Calculated properties

We ran r2SCAN+rVV10 on TiTaNb5Mo in R3m and found that its net spin moment is 0.00 μB per atom.